Within r²SCAN, Ac2MgZrO6 (space group P21/c) is found to have an electron mass parallel to the b-axis of 1.5 m_e, an electron m* at 3° relative to the c axis of 1.5 m_e and an electron effective mass at 3° from the normal to the bc plane of 9.4 m_e.

Within r²SCAN, ruthenium zinc germanide (Ru2Zn6Ge) (space group No. 12) is found to have a R at λ = 450 nm of 48 %, a R at λ = 550 nm of 49 %, a R at λ = 633 nm of 48 % and a R at λ = 650 nm of 48 %.

Within PBEsol, CaPb2Te3 (space group Immm) is found to have a harmonic average of the effective mass of holes over crystal directions of 0.153 m_e, a shear modulus (VRH average) of 24.38 GPa, a Young's modulus (Voigt–Reuss–Hill average) of 61.63 GPa, a Poisson's ratio (Voigt–Reuss–Hill average) of 0.264 and a longitudinal wave velocity of the polycrystalline aggregate of 3.285 km s⁻¹.

Within r²SCAN, Y3PtIn5 (space group P-62m) is found to have a D(EF) with spin-orbit interaction of 0.27 per eV per atom.

Within r²SCAN, the (101) surface plane of samarium platinum silicide (SmPt2Si2) (space group No. 129) is found to have an electron work function of 3.3 eV.

tantalum manganese iron carbide (TaMn2FeC) (space group No. 123) was studied in r²SCAN, where its unscreened Drude plasma energy equals 3.07 eV, its minimum unscreened ħω_p over polarizations equals 2.73 eV, its first (lowest) plasmon energy equals 12.72 eV, its solar absorptance of an opaque sample equals 47 %, its T_lum (film thickness 10 nm) equals 14 % and its spectral extent of optical hyperbolicity equals 0.00 eV.

Within r²SCAN, intermetallic SrPdAl2 (space group No. 63) is found to have a C11 of 135 GPa, a C12 of 27.4 GPa, a C13 of 51.3 GPa, a C22 of 73.2 GPa, a C23 of 31.0 GPa and a C33 of 112 GPa.

Within r²SCAN, FeNi5Al6 (space group Cmmm) is found to have a worst-axis resistivity scaling figure of merit ρ0 × λ of 10.7 ×10⁻¹⁶ Ω m² and a transport spin polarization of 43 %.

ordered Y3CSe0.5S1.5 (space group No. 12) was studied in r²SCAN, where its CIELAB lightness equals 55, its CIELAB a* equals 0.00, its yellowness (b*) equals -1 and its C* equals 1.

Cs2GeCl5F (space group I4mm) was studied in r2SCAN+rVV10, where its magnitude of e²qQ/h at the Ge site equals 12.8 MHz, its highest ν_NQR(Ge) equals 2.14 MHz, its electric field gradient Vzz at F equals 15.5 ×10²¹ V/m² and its electric field gradient asymmetry η at the fluorine nucleus equals 0.00.

Within r2SCAN+rVV10, zirconium diboride (0001) [P6/mmm] grown on lithium antimonide (111) [Fm-3m], coincidence cell 3 (remark: this method failed a lab check: work of separation) is found to have a work of separation (WoS) of 2.26 J/m^2.

1L-GaSe on an AuIn2(111) electrode was studied in r2SCAN+rVV10, where its unrelaxed work of separation W_sep equals 0.295 J/m^2, its interfacial spacing equals 3.11 Å, its WF of the contact equals 4.21 eV and its vacuum level shift on adding the 2D layer equals -0.111 eV.